HSE run on Cu2ZrBi2 (P-3m1) finished: unit cell volume = 120.0 Å³, number of formula units Z = 1
HSE run on Ag4RuO5 (silver ruthenium oxide) (P-1) finished: unit cell volume (20 atoms) = 288.2 Å³
rev-vdW-DF2 run on Bi2 Br1 I3 La2 O4 (I4mm) finished: unit cell volume = 594.3 Å³, number of formula units Z = 2
GGA-PBE run on Heusler Co2MnGa (Fm-3m) finished: unit cell volume = 186.7 Å³, number of atoms in the cell = 16, volume per atom = 11.67 Å³
r2SCAN+U run on CaCuV2O7 (calcium copper vanadium oxide) (P2/c) finished: unit cell volume (66 atoms) = 908.2 Å³
MACE-MPA-0 (machine-learned potential) run on IrCoPbO6 (iridium cobalt lead oxide) (P312) finished: unit cell volume = 115.5 Å³, number of atoms in the cell = 9, volume per atom = 12.83 Å³
MACE-MPA-0+D3(BJ) (machine-learned potential) run on K2CaCd2Te4 (C2/m) finished: unit cell volume (Z = 2) = 604.1 Å³
PET-OMAD-S (machine-learned potential) run on Mn-Ir compound Mn3Ir (P6_3/mmc) finished: unit cell volume (Z = 2) = 89.98 Å³, volume per atom = 11.25 Å³
r2SCANh run on Ca7W4O19 (calcium tungsten oxide) (C2/m) finished: unit cell volume = 721.8 Å³, number of atoms in the cell = 60, volume per atom = 12.03 Å³
EAM (force field) run on Ni-Zr compound NiZr (I4/mmm) (remark: doubtful) finished: unit cell volume = 500.6 Å³, number of atoms in the cell = 32, volume per atom = 15.65 Å³
PET-MAD-S 1.6 (machine-learned potential) run on C3 Mo1 N1 Ti3 (R3m) finished: unit cell volume (hexagonal axes, 24 atoms) = 241.2 Å³
r²SCAN run on LaTi3SnSb3 (lanthanum titanium tin antimonide) (Fmmm) finished: unit cell volume (Z = 8) = 1482 Å³, volume per atom = 23.15 Å³